LaYAuSi3 [Fmmm] by r2SCAN meta-GGA => field gradient Vzz (La) -2.32 ×10²¹ V/m², field gradient's asymmetry (La) 0.04, quadrupole coupling size (La) 11.6 MHz, highest NQR line (La) 2.48 MHz, field gradient Vzz (Y) -1.52 ×10²¹ V/m²
RhRuO4 [#65] by r2SCAN meta-GGA => field gradient Vzz (Rh) -2.34 ×10²¹ V/m², field gradient's asymmetry (Rh) 0.25, field gradient Vzz (Ru) -15.7 ×10²¹ V/m², field gradient's asymmetry (Ru) 0.67, quadrupole coupling size (Ru) 174 MHz, highest NQR line (Ru) 48.7 MHz
LaNi2BiAs [#129] by r2SCAN meta-GGA => field gradient Vzz (La) -4.11 ×10²¹ V/m², field gradient's asymmetry (La) 0.00, quadrupole coupling size (La) 20.5 MHz, highest NQR line (La) 4.39 MHz, field gradient Vzz (Bi) 10.2 ×10²¹ V/m², field gradient's asymmetry (Bi) 0.00
Cs2TlUCl6 [Pmmn] by r2SCAN+U => field gradient Vzz (Cs) -3.01 ×10²¹ V/m², field gradient's asymmetry (Cs) 0.67, quadrupole coupling size (Cs) 0.249 MHz, highest NQR line (Cs) 0.051 MHz, field gradient Vzz (Tl) 4.51 ×10²¹ V/m², field gradient's asymmetry (Tl) 0.80
Rb2Li2CeSe4 [#12] by r2SCAN+rVV10 => field gradient Vzz (Rb) -1.96 ×10²¹ V/m², field gradient's asymmetry (Rb) 0.06, quadrupole coupling size (Rb) 6.32 MHz, highest NQR line (Rb) 3.16 MHz, field gradient Vzz (Li) -0.042 ×10²¹ V/m², field gradient's asymmetry (Li) 0.52
Hf3Ni2Zn3 [#189] by r2SCAN meta-GGA => field gradient Vzz (Hf) 20.7 ×10²¹ V/m², field gradient's asymmetry (Hf) 0.41, quadrupole coupling size (Hf) 1686 MHz, highest NQR line (Hf) 355 MHz, field gradient Vzz (Ni) 4.64 ×10²¹ V/m², field gradient's asymmetry (Ni) 0.00
K3In(IO3)6 [P-1] by r2SCAN meta-GGA => field gradient Vzz (In) 4.10 ×10²¹ V/m², field gradient's asymmetry (In) 0.82, quadrupole coupling size (In) 76.5 MHz, highest NQR line (In) 12.0 MHz
RbYSe2 [#194] by r2SCAN+rVV10 => field gradient Vzz (Rb) -5.97 ×10²¹ V/m², field gradient's asymmetry (Rb) 0.00, quadrupole coupling size (Rb) 19.3 MHz, highest NQR line (Rb) 9.63 MHz, field gradient Vzz (Y) 1.27 ×10²¹ V/m², field gradient's asymmetry (Y) 0.00
Ti6Sn2S [P-62m] by r2SCAN meta-GGA => field gradient Vzz (Sn) 16.5 ×10²¹ V/m², field gradient's asymmetry (Sn) 0.00, field gradient Vzz (S) -1.95 ×10²¹ V/m², field gradient's asymmetry (S) 0.00, quadrupole coupling size (S) 3.27 MHz, highest NQR line (S) 1.64 MHz
Nb2Ru3Ga [P4/mmm] by r2SCAN meta-GGA => field gradient Vzz (Nb) 2.85 ×10²¹ V/m², field gradient's asymmetry (Nb) 0.00, quadrupole coupling size (Nb) 22.1 MHz, highest NQR line (Nb) 3.68 MHz, field gradient Vzz (Ga) -4.13 ×10²¹ V/m², field gradient's asymmetry (Ga) 0.00
Tl2MoF5 [#15] by r2SCAN+U => field gradient Vzz (Tl) 5.17 ×10²¹ V/m², field gradient's asymmetry (Tl) 0.71, field gradient Vzz (Mo) 7.55 ×10²¹ V/m², field gradient's asymmetry (Mo) 0.31, quadrupole coupling size (Mo) 4.02 MHz, highest NQR line (Mo) 1.18 MHz
Sc3ZrRu4 [#166] by r2SCAN meta-GGA => field gradient Vzz (Zr) 0.41 ×10²¹ V/m², field gradient's asymmetry (Zr) 0.00, quadrupole coupling size (Zr) 1.75 MHz, highest NQR line (Zr) 0.526 MHz
Rb2Au2Se3 [#15] by r2SCAN+rVV10 => field gradient Vzz (Rb) 1.31 ×10²¹ V/m², field gradient's asymmetry (Rb) 0.35, quadrupole coupling size (Rb) 4.23 MHz, highest NQR line (Rb) 2.16 MHz
KTlMn2Cl6 [C2/c] by r2SCAN+U+rVV10 => field gradient Vzz (K) 1.12 ×10²¹ V/m², field gradient's asymmetry (K) 0.95, quadrupole coupling size (K) 1.64 MHz, highest NQR line (K) 0.933 MHz, field gradient Vzz (Tl) 5.90 ×10²¹ V/m², field gradient's asymmetry (Tl) 0.01
Sr2CeHfAs4 [#10] by r2SCAN+rVV10 => field gradient Vzz (Hf) -4.91 ×10²¹ V/m², field gradient's asymmetry (Hf) 0.05, quadrupole coupling size (Hf) 400 MHz, highest NQR line (Hf) 85.8 MHz
Cu2Sn [#129] by r2SCAN meta-GGA => field gradient Vzz (Sn) -5.15 ×10²¹ V/m², field gradient's asymmetry (Sn) 0.00